compound  symmetry  method  result
MgHg3Se4  P-43m, No. 215  r2SCANh  conventional cell volume (8 atoms) 227.8 Å³
Ta3SiGe4  P-43m, No. 215  r²SCAN  unit cell volume (8 atoms) 193.0 Å³
Pt2Al3  P-3m1, No. 164  PBE  volume of the unit cell (Z = 1) 81.45 Å³
Y7O6F9  P2/c, No. 13  r²SCAN  conventional cell volume (44 atoms) 580.4 Å³